Calculated properties

Task: estimate the HSE06 with spin–orbit coupling result for the barium strontium aluminum arsenide Ba2SrAl2As4 (C2/m).
Answer: Seebeck coefficient along the maximum-conductivity direction at zero doping and T = 600 K -537 μV K⁻¹, Seebeck coefficient along the maximum-conductivity direction at zero doping and T = 900 K -382 μV K⁻¹, thermoelectric power of the undoped crystal along its second-best conducting axis at 600 K 267 μV K⁻¹, thermoelectric power of the undoped crystal along its second-best conducting axis at 900 K 213 μV K⁻¹, Seebeck coefficient S of the undoped material at 600 K along the principal axis of lowest conductivity 93 μV K⁻¹ and Seebeck coefficient S of the undoped material at 900 K along the principal axis of lowest conductivity 68 μV K⁻¹

Task: estimate the r2SCAN with spin–orbit coupling result for Sr4N2S (Cmcm) (remark: The undoped crystal's own electrons and holes change the coefficient by 10 μV/K or more up to 10¹⁹ per cm³ at 900 K, and the second set's often at heavier doping and lower temperature too. Those values, of which some even have their sign reversed, hang on the gap, and on giving electrons and holes the same relaxation time. r2SCAN usually makes a gap too narrow. HSE06 gives these bands a gap of 1.32 eV).
Answer: undoped a-axis Seebeck coefficient at 600 K -249 μV K⁻¹, undoped a-axis Seebeck coefficient at 900 K -256 μV K⁻¹, thermopower S (undoped, b direction, 600 K) -585 μV K⁻¹, thermopower S (undoped, b direction, 900 K) -421 μV K⁻¹, thermoelectric power of the undoped crystal parallel to the c axis at 600 K -704 μV K⁻¹ and thermoelectric power of the undoped crystal parallel to the c axis at 900 K -506 μV K⁻¹

Task: estimate the HSE06 with spin–orbit coupling result for BiAsTe3 (P21/m).
Answer: Seebeck coefficient along the maximum-conductivity direction at zero doping and T = 300 K 11 μV K⁻¹, Seebeck coefficient along the maximum-conductivity direction at zero doping and T = 600 K -69 μV K⁻¹, Seebeck coefficient along the maximum-conductivity direction at zero doping and T = 900 K -73 μV K⁻¹, thermoelectric power of the undoped crystal along its second-best conducting axis at room temperature -19 μV K⁻¹, thermoelectric power of the undoped crystal along its second-best conducting axis at 600 K -130 μV K⁻¹ and thermoelectric power of the undoped crystal along its second-best conducting axis at 900 K -141 μV K⁻¹

Q: What does r2SCAN with spin–orbit coupling give for Pb2Se5 (P1) (remark: The undoped crystal's own electrons and holes change the coefficient by 10 μV/K or more up to 10¹⁸ per cm³ at 300 K, up to 10¹⁹ at 600 K and up to 10²⁰ at 900 K, and the second set's often at heavier doping and lower temperature too. Those values, of which some even have their sign reversed, hang on the gap, and on giving electrons and holes the same relaxation time. r2SCAN usually makes a gap too narrow. HSE06 gives these bands a gap of 0.59 eV)?
A: The 300 K thermoelectric power (TEP) without doping is -180 μV K⁻¹, the 600 K thermoelectric power (TEP) without doping is -151 μV K⁻¹ and the 900 K thermoelectric power (TEP) without doping is -128 μV K⁻¹.